[r2SCAN+rVV10 with HSE06 band edges] Si2SeS3 (Cm), S vacancy, site 2a at 0.89 0 0.1: unpaired electrons (charge 0) = 0.00, unpaired electrons (charge -1) = 1
[r2SCAN with HSE06 band edges] Ba2ZnMoO6 (Fm-3m), Mo on Zn's site: unpaired electrons (charge +4) = 0.00, unpaired electrons (charge +3) = 1, unpaired electrons (charge +1) = 3
[r2SCAN with HSE06 band edges] ScY5N6 (C2/m), v_N defect, site 8j at 0.24 0.34 0.75 (remark: further charges may be stable; Its formation energy is below zero at every Fermi level, so either the crystal takes up this defect in bulk, or a competing phase that would limit it isn't listed): unpaired electrons (charge +3) = 0.00, unpaired electrons (charge +2) = 1
[r2SCAN with HSE06 band edges] SrWO4 (P4/nbm), C on O's site: unpaired electrons (charge +4) = 0.00, unpaired electrons (charge +3) = 1, unpaired electrons (charge +2) = 0.00, unpaired electrons (charge +1) = 1, unpaired electrons (charge 0) = 0.00, unpaired electrons (charge -1) = 1
[r2SCAN with HSE06 band edges] γ-yttrium disilicate (P21/c), N_O defect, site 2a at 0 0 0: unpaired electrons (charge +1) = 2, unpaired electrons (charge 0) = 1, unpaired electrons (charge -1) = 0.00
[r2SCAN with HSE06 band edges] Al2GeO4F2 (Pnma), Ga on Ge's site (remark: further charges may be stable): unpaired electrons (charge 0) = 1, unpaired electrons (charge -1) = 0.00
[r2SCAN with HSE06 band edges] VMgBiO5 (P21/c), Bi_Mg defect (remark: further charges may be stable): unpaired electrons (charge +1) = 0.00, unpaired electrons (charge 0) = 1
[r2SCAN with HSE06 band edges] Mg2OSe (Pmmn), v_Se defect: unpaired electrons (charge +2) = 0.00, unpaired electrons (charge +1) = 1, unpaired electrons (charge 0) = 0.00, unpaired electrons (charge -1) = 1
[r2SCAN with HSE06 band edges] olivine-type Mg2GeSe4, Mn_Mg defect, site 4a at 0 0 0: unpaired electrons (charge +2) = 3, unpaired electrons (charge +1) = 4, unpaired electrons (charge 0) = 5
[r2SCAN with HSE06 band edges] Ho2Si4CN6 (P21/c), v_C defect (remark: further charges may be stable): unpaired electrons (charge -3) = 1, unpaired electrons (charge -4) = 0.00
[r2SCAN with HSE06 band edges] yttrium orthovanadate (I41/amd), vanadium self-interstitial (remark: further charges may be stable): unpaired electrons (charge +5) = 0.00, unpaired electrons (charge +4) = 1, unpaired electrons (charge +3) = 2, unpaired electrons (charge +2) = 3, unpaired electrons (charge +1) = 2
[r2SCAN+rVV10 with HSE06 band edges] indium(III) bromide (R-3), Se_Br defect: unpaired electrons (charge +3) = 0.00, unpaired electrons (charge +1) = 0.00, unpaired electrons (charge 0) = 1, unpaired electrons (charge -1) = 0.00
[r2SCAN with HSE06 band edges] ordered Sn0.25Ge0.75O2 (Immm), v_Sn defect: unpaired electrons (charge -4) = 0.00
[r2SCAN+rVV10 with HSE06 band edges] thulium oxyiodide (P4/nmm), N_O defect (remark: further charges may be stable): unpaired electrons (charge 0) = 1, unpaired electrons (charge -1) = 0.00
[r2SCAN with HSE06 band edges] Sr3P6O6N8 (P-3), v_O defect (remark: further charges may be stable): unpaired electrons (charge +2) = 0.00, unpaired electrons (charge +1) = 1, unpaired electrons (charge 0) = 0.00
[r2SCAN+rVV10 with HSE06 band edges] ordered Sr0.5Ca0.5P (P-62m), S_P defect, site 4h at 1/3 2/3 0.31: unpaired electrons (charge +1) = 0.00, unpaired electrons (charge 0) = 1, unpaired electrons (charge -1) = 0.00
[r2SCAN with HSE06 band edges] CuLuSrS3 (Cmcm), v_S defect, site 8f at 0 0.37 0.56 (remark: further charges may be stable): unpaired electrons (charge +2) = 0.00, unpaired electrons (charge +1) = 1, unpaired electrons (charge 0) = 0.00
[r2SCAN with HSE06 band edges] yttrium molybdate (P-421m), N_O defect, site 4e at 0.37 0.87 0.69: unpaired electrons (charge +1) = 2, unpaired electrons (charge 0) = 1, unpaired electrons (charge -1) = 0.00
[r2SCAN with HSE06 band edges] wolframite InTaO4 (P2/c), O vacancy, site 4g at 0.24 0.12 0.6 (remark: further charges may be stable): unpaired electrons (charge +2) = 0.00, unpaired electrons (charge 0) = 0.00, unpaired electrons (charge -1) = 1, unpaired electrons (charge -2) = 0.00
[r2SCAN with HSE06 band edges] Ruddlesden-Popper Ba2ZrO4 (I4/mmm), Zr on Ba's site (remark: further charges may be stable): unpaired electrons (charge +2) = 0.00, unpaired electrons (charge +1) = 1, unpaired electrons (charge 0) = 0.00
[r2SCAN with HSE06 band edges] Th2S5 (Pbcn), P_S defect, site 8d at 0.1 0.4 0.15: unpaired electrons (charge +3) = 0.00, unpaired electrons (charge +1) = 0.00, unpaired electrons (charge 0) = 1, unpaired electrons (charge -1) = 0.00
[r2SCAN with HSE06 band edges] AlIn2N3 (Cmc21), Mg_Al defect (remark: further charges may be stable): unpaired electrons (charge 0) = 1, unpaired electrons (charge -1) = 0.00
[r2SCAN with HSE06 band edges] bixbyite indium oxide (Ia-3), N_i defect (remark: further charges may be stable): unpaired electrons (charge +3) = 0.00, unpaired electrons (charge +2) = 1, unpaired electrons (charge +1) = 2, unpaired electrons (charge 0) = 1
[r2SCAN with HSE06 band edges] anhydrite II (calcium sulfate), Cl_O defect, site 8g at 0.17 0.51 0.25: unpaired electrons (charge +1) = 0.00, unpaired electrons (charge 0) = 1, unpaired electrons (charge -1) = 0.00